Mg₄SnSiO₈ (P3m1, trigonal) by r2SCAN -> conventional cell volume (14 atoms) 157.0 Å³
Sc₃CoGa₃Ge₂ (P6̄2m, hexagonal) by r2SCAN -> volume of the unit cell 150.2 Å³, number of atoms in the cell 9
Y₂FeGaO₆ (P31m, trigonal) by r2SCAN -> volume of the conventional unit cell 371.1 Å³, number of formula units Z 3
Hf₂MoPtSi₂ (Pmn2₁, orthorhombic) by r2SCAN+rVV10 -> conventional cell volume 194.5 Å³, number of formula units Z 2
Y₃CuSi₂Al₃ (P6̄2m, hexagonal) by PET-OMAD-S (machine-learned potential) -> unit cell volume 167.8 Å³, number of formula units Z 1, volume per atom 18.64 Å³
tetragonal zirconium trialuminide by r2SCAN+rVV10 -> unit cell volume (Z = 4) 274.0 Å³
Ta2Au (P4/nmm) by EAM (force field) (remark: doubtful: it relaxed to a cell whose proportions differ from the given one's by over 8%) -> unit cell volume (6 atoms) 109.3 Å³
ThO2 (Fm-3m) by MS0 -> unit cell volume 173.8 Å³, number of atoms in the cell 12
VOCl (vanadium(III) oxychloride) (Pmmn, orthorhombic) by r2SCAN+D3(BJ) -> unit cell volume (Z = 2) 97.81 Å³
ZnBAlS₄ (I4̄, tetragonal) by PET-OMAD-S (machine-learned potential) -> unit cell volume 257.2 Å³, number of formula units Z 2
face-centered cubic nickel by r2SCAN -> volume of the unit cell (4 atoms) 42.00 Å³
Sc₂GaB₃N₆ (Cm, monoclinic) by PET-MAD-S 1.6+D3(BJ) (machine-learned potential) -> cell volume (24 atoms) 240.8 Å³, volume per atom 10.03 Å³
Ba4Au3Sn20 (R3m) by r2SCAN -> unit-cell volume (hexagonal axes) 2609 Å³, number of formula units Z 3
K₂CuSb (Cmcm, orthorhombic) by PBE -> cell volume (Z = 4) 533.9 Å³
Cu₂GaAlSe₄ (I4̄, tetragonal) by r2SCAN -> volume of the unit cell (16 atoms) 346.7 Å³
Fe₄RhAlSi₄ (P4mm, tetragonal) by r2SCAN -> unit-cell volume 108.6 Å³, number of formula units Z 1
orthorhombic germanium monosulfide by HSEsol -> unit cell volume 160.4 Å³, number of formula units Z 4, volume per atom 20.05 Å³
CuIn2AsTe2 (F222) by optB88-vdW -> unit cell volume (Z = 4) 743.2 Å³, volume per atom 30.97 Å³
Rb₂YScS₄ (P3̄m1, trigonal) by SCAN+rVV10 -> unit cell volume (Z = 1) 203.6 Å³
MgNi₃Si₆ (R3̄m, rhombohedral) by r2SCAN -> unit cell volume (hexagonal axes, Z = 3) 423.9 Å³, volume per atom 14.13 Å³
Cs₂TaBr₂Cl₂I₂ (Fmmm, orthorhombic) by MACE-MPA-0 (machine-learned potential) -> cell volume V (36 atoms) 1488 Å³
Hf₃AgGa₂ (P4/mmm, tetragonal) by optPBE-vdW -> cell volume V (6 atoms) 113.0 Å³
Pt₅Zn₃ (Pbam, orthorhombic) by PET-OMAD-S (machine-learned potential) -> unit-cell volume (Z = 2) 228.0 Å³
Mg6GeO8 (Fm-3m) by HSE06 -> unit cell volume (Z = 4) 589.2 Å³